Compound; Symmetry; Functional; Result
KPd3Te3; Immm; r²SCAN+rVV10; "volume of the conventional unit cell 742.8 Å³; number of formula units Z 4"
W3Ag; Pm-3m; PBE+SOC; "unit cell volume 64.10 Å³; number of formula units Z 1"
PdGe2; Pa-3; GGA-PBE; cell volume V (Z = 4) 229.6 Å³
ScCuAg; I4mm; r2SCAN meta-GGA; "volume of the conventional unit cell 100.3 Å³; number of atoms in the cell 6"
BaRuNiO6; P312; HSE06 hybrid DFT; volume of the unit cell (Z = 1) 123.8 Å³
LiCuHgS2; P3m1; r2SCAN meta-GGA; "volume of the unit cell (5 atoms) 91.25 Å³; volume per atom 18.25 Å³"
BaLa2ZnS5; I4/mcm; HSE06 hybrid DFT; "conventional cell volume 873.7 Å³; number of atoms in the cell 36"
niobium(IV) bromide (NbBr4); C2/m; rev-vdW-DF2; "volume of the conventional unit cell 578.5 Å³; number of formula units Z 4"